* RhPtCu₂ (P4/mmm): PET-OMat-S (machine-learned potential) (remark: doubtful: the cell is unstable against strain in DFT) C11 182.2 GPa, C12 186.0 GPa, C13 179.9 GPa, C33 190.2 GPa, C44 107.8 GPa
* PtCu₂Al (Fm3̄m): PBEsol (remark: doubtful: the cell is unstable against strain in DFT) C11 167.7 GPa, C12 192.6 GPa, C44 95.03 GPa
* C15 ZrV2 (Fd-3m): PET-OMAD-S (machine-learned potential) C11 119.5 GPa, C12 126.0 GPa, C44 0.51 GPa
* BN (P-6m2), -1.5% biaxial strain in the (0001) plane: rev-vdW-DF2 C11 972.4 GPa, C12 260.1 GPa, C13 7.75 GPa, C33 36.44 GPa, C44 -2.92 GPa
* PdNi₂ (P6₃/mmc): EAM (force field) C11 174.7 GPa, C12 175.6 GPa, C13 55.53 GPa, C33 302.4 GPa, C44 3.48 GPa
* MgZnSe₂ (R3̄m): SevenNet-l3i5 (machine-learned potential) C11 99.85 GPa, C12 65.04 GPa, C13 43.34 GPa, C33 115.5 GPa, C44 9.39 GPa
* ScN (P6₃mc), with the lattice vectors of GaN: PET-MAD-S 1.6 (machine-learned potential) C11 371.8 GPa, C12 353.5 GPa, C13 355.8 GPa, C33 275.7 GPa, C44 21.67 GPa
* MgCN2 (R-3m): PET-OMAD-S (machine-learned potential) C11 145.9 GPa, C12 47.14 GPa, C13 62.91 GPa, C33 371.2 GPa, C44 -2.52 GPa
* NaNGeO (R3m): LDA C11 40.46 GPa, C12 26.30 GPa, C13 28.06 GPa, C33 116.1 GPa, C44 -65.93 GPa
* ZrMoN (P3m1): MACE-MPA-0 (machine-learned potential) C11 259.5 GPa, C12 115.0 GPa, C13 123.5 GPa, C33 261.7 GPa, C44 -1.75 GPa
* CaSnN₂ (R3̄m): PBEsol (remark: doubtful: the cell is unstable against strain in DFT) C11 86.76 GPa, C12 32.98 GPa, C13 41.37 GPa, C33 209.3 GPa, C44 -18.27 GPa